## Ni6SbSe2 [I4mm, No. 107]
r²SCAN results
average Bader volume per Ni atom: 11.3 Å3
average Bader volume per Sb atom: 16.3 Å3
average Bader volume per Se atom: 20.6 Å3

## Li3CeSe3 [R-3]
r²SCAN results
average Bader volume per Li atom: 3.9 Å3
average Bader volume per Ce atom: 21.3 Å3
average Bader volume per Se atom: 43.8 Å3

## Ca2PdGa6 [P-3m1]
r²SCAN results
average Bader volume per Ca atom: 13.9 Å3
average Bader volume per Pd atom: 22.9 Å3
average Bader volume per Ga atom: 20.0 Å3

## Rh2ZrSn [Pmmn]
r²SCAN results
average Bader volume per Rh atom: 18.8 Å3
average Bader volume per Zr atom: 12.8 Å3
average Bader volume per Sn atom: 17.6 Å3

## Sc5Co2Te [I4/mcm, No. 140]
r²SCAN results
average Bader volume per Sc atom: 13.7 Å3
average Bader volume per Co atom: 26.2 Å3
average Bader volume per Te atom: 38.4 Å3

## Y5Mg4Ag [P4/mmm, No. 123]
r²SCAN results
average Bader volume per Y atom: 22.4 Å3
average Bader volume per Mg atom: 30.4 Å3
average Bader volume per Ag atom: 34.8 Å3

## Cu2HgSnTe2S2 [C2, No. 5]
r²SCAN+rVV10 results
average Bader volume per Cu atom: 15.5 Å3
average Bader volume per Hg atom: 26.5 Å3
average Bader volume per Sn atom: 22.8 Å3
average Bader volume per Te atom: 35.1 Å3
average Bader volume per S atom: 25.2 Å3

## Tl2ScPaSe4 [P2/m, No. 10]
r²SCAN+rVV10 results
average Bader volume per Tl atom: 30.1 Å3
average Bader volume per Sc atom: 11.4 Å3
average Bader volume per Pa atom: 21.9 Å3
average Bader volume per Se atom: 31.4 Å3

## SrGd2F8 [C2/m, No. 12]
r²SCAN results
average Bader volume per Sr atom: 16.8 Å3
average Bader volume per Gd atom: 13.6 Å3
average Bader volume per F atom: 13.4 Å3

## Sr4PtAg3 [Pmm2, No. 25]
r²SCAN results
average Bader volume per Sr atom: 22.3 Å3
average Bader volume per Pt atom: 38.8 Å3
average Bader volume per Ag atom: 37.6 Å3

## YMgCu2 [Fm-3m]
r²SCAN results
average Bader volume per Y atom: 15.6 Å3
average Bader volume per Mg atom: 6.7 Å3
average Bader volume per Cu atom: 25.1 Å3

## LiNbFeGe [F-43m, No. 216]
r²SCAN results
average Bader volume per Li atom: 2.7 Å3
average Bader volume per Nb atom: 15.2 Å3
average Bader volume per Fe atom: 14.2 Å3
average Bader volume per Ge atom: 18.3 Å3